DFT results

compound	space group	system	method	remark	lattice thermal conductivity along the a axis within a single 100 nm grain [W/(m·K)]	lattice thermal conductivity κ_L of an individual 100 nm crystallite along the b axis [W/(m·K)]	lattice thermal conductivity along the c axis within a single 100 nm grain [W/(m·K)]
TiNiZnO4	Imma	600 K	r2SCAN+U	-	3.5	5.5	3.2
TeO2	P-1	at 300 K	r2SCAN+rVV10	-	1.4	2.4	2.1
CsAs4O6I	P6/mmm	at 300 K	r2SCAN+rVV10	-	6.4	6.4	0.81
BaSr4Te5	I4/mmm	at 600 K	r2SCAN+rVV10	-	2.9	2.9	1.7
Pd3Na2O4	Immm	600 K	r²SCAN	-	11	7.3	1.8
TiAlCuS4	Imma	300 K	r²SCAN	-	3.0	2.6	2.2
ordered BaAgSb0.5P0.5	P-6m2	600 K	r2SCAN+rVV10	These force constants put the top of the spectrum at 240 cm⁻¹, where frozen waves give 228, so the fit is doubtful	0.84	0.84	0.64
Al2Rb2Sb3	C2/m	300 K	r2SCAN+rVV10	metallic, and in good metals electrons carry most of the heat; the lattice part leaves out scattering by electrons, so may be too high	0.52	0.65	0.64
calcium heptafluorotantalate (CaTaF7)	P21/m	300 K	r²SCAN	-	1.1	1.1	1.2
Y3K4SbSe8	R-3m	600 K	r2SCAN+rVV10	-	1.5	1.5	0.90
MgCd2Se3	Imm2	at 300 K	r2SCAN+rVV10	-	3.1	2.1	2.3
In2AuCuTe4	I-4	300 K	r2SCAN+rVV10	-	0.73	0.73	0.53
IrInSe3	C2/m	300 K	r²SCAN	-	4.8	4.2	2.2
corundum-type Nb2Co4O9	-	600 K	r2SCAN+U	-	2.4	2.4	2.1
β-zirconium oxide phosphate	-	300 K	r²SCAN	-	4.4	3.7	3.8
SnBeAsP	Cc	300 K	r²SCAN	-	8.0	7.3	7.9